At the DFT-r2SCAN level, Sc3ZrN4 (scandium zirconium nitride) (Cmmm) shows a unit cell volume of 184.5 Å³ and a number of formula units Z of 2.
According to DFT-HSE06, Ga2Ge2O7 (P2_1/c) has a conventional cell volume (22 atoms) of 264.8 Å³.
According to EAM (force field), intermetallic Pt3Ag2 (P-3m1) has a unit cell volume (5 atoms) of 77.05 Å³ and a volume per atom of 15.41 Å³.
According to DFT-r2SCAN, CdZn4Se5 (I-4m2) has a unit cell volume (20 atoms) of 477.2 Å³.
According to PET-OMat-S (machine-learned potential), AgPtGa8 (C222) has a unit cell volume (20 atoms) of 378.2 Å³.
At the DFT-r2SCAN level, Zr3Ir2PdIn2Al (Amm2) shows a unit-cell volume of 333.5 Å³ and a number of formula units Z of 2.
According to MEAM (force field), intermetallic CoCu5 (P2/m) has a unit cell volume (Z = 1) of 70.60 Å³ and a volume per atom of 11.77 Å³.
According to rVV10, C10H4I2N4S4 (P21/c) has a cell volume of 770.8 Å³ and a number of formula units Z of 2.
At the DFT-r2SCAN level, Sc2NbVO8 (Amm2) shows a cell volume of 327.2 Å³, a number of atoms in the cell of 24 and a volume per atom of 13.63 Å³.
According to DFT-PBE, PtPdNi2Si4 (platinum palladium nickel silicide) (Pm) has a unit-cell volume (8 atoms) of 110.4 Å³.
At the PET-OMAD-S (machine-learned potential) level, tungsten silicide (Fmmm) shows a cell volume V of 160.5 Å³ and a number of atoms in the cell of 12.
According to DFT-PBE, Hg2B (mercury boride) (P4_2/mnm) has a volume of the unit cell (Z = 2) of 116.1 Å³.
At the DFT-r2SCAN level, HfRhPd4 (Cmmm) shows a unit cell volume (Z = 2) of 184.3 Å³ and a volume per atom of 15.36 Å³.
According to DFT-r2SCAN, RuNbO4 (ruthenium niobium oxide) (C2/m) has a volume of the unit cell (24 atoms) of 267.6 Å³ and a volume per atom of 11.15 Å³.
At the PET-OMat-S (machine-learned potential) level, MnNiB2P2 (Pm) shows a unit cell volume of 64.16 Å³ and a number of atoms in the cell of 6.
At the PET-OMat-S (machine-learned potential) level, Ti2Co3NiGe4 (C222) shows a conventional cell volume of 281.3 Å³ and a number of atoms in the cell of 20.
According to DFT-PBEsol, LaAlSiO5 (C2/c) has a unit cell volume of 364.5 Å³ and a number of formula units Z of 4.
At the r2SCAN+rVV10 level, TlCrTe2 (thallium chromium telluride) (P-3m1) shows a volume of the conventional unit cell (Z = 1) of 113.6 Å³.
According to DFT-r2SCAN, rubidium tellurite (P-3) has a conventional cell volume of 275.2 Å³ and a number of formula units Z of 2.
According to MACE-MPA-0 (machine-learned potential), MgHg2STe2 (P3m1) has a unit cell volume (Z = 1) of 198.0 Å³ and a volume per atom of 33.00 Å³.
According to PET-OMat-S+D3(BJ) (machine-learned potential), CaMg2NSb (P4/mmm) has a conventional cell volume of 90.62 Å³ and a number of formula units Z of 1.
At the r2SCAN+rVV10 level, intermetallic Ce4Pd3Bi8 (P-4m2) shows a volume of the conventional unit cell (Z = 1) of 411.3 Å³.
According to DFT-r2SCAN, intermetallic CaFe31 (Fm-3m) has a cell volume of 1558 Å³ and a number of formula units Z of 4.
According to DFT-PBEsol, SrCaTi2O6 (P4/mmm) has a cell volume V of 115.9 Å³, a number of formula units Z of 1 and a volume per atom of 11.59 Å³.
At the DFT-PBEsol level, InAl5As3Sb3 (P3m1) shows a volume of the unit cell (12 atoms) of 321.9 Å³.
According to PET-OMAD-S (machine-learned potential), Sr2Ca2As2O (Cmm2) has a unit cell volume of 684.1 Å³ and a number of atoms in the cell of 28.
At the DFT-PBEsol level, Cu2PbSeTe2 (Cmc2_1) shows a volume of the unit cell of 654.8 Å³ and a number of formula units Z of 4.
According to r2SCAN+rVV10, Ba2Bi2Te (Immm) has a conventional cell volume of 396.0 Å³, a number of formula units Z of 2 and a volume per atom of 39.60 Å³.
According to SCAN+rVV10, SnGeSi (P-3m1) has a conventional cell volume of 151.1 Å³ and a number of formula units Z of 2.
According to optB88-vdW, TiNiSb (titanium nickel antimonide) (F-43m) has a volume of the conventional unit cell of 210.1 Å³ and a number of atoms in the cell of 12.
According to r2SCAN+rVV10, TlCr2Te4 (thallium chromium telluride) (C2/m) has a cell volume (Z = 2) of 423.1 Å³.
At the r2SCAN-L level, SrMg2P2O8 (R3m) shows a unit cell volume (hexagonal axes, Z = 3) of 433.8 Å³.